DFT results

monoclinic Al2Ga2Ba3O9 [C2], temperature: 1200 | PET-MAD, by heating in classical dynamics | first structural phase transition temperature (change in average-structure symmetry, MD with a universal MLIP): 262 K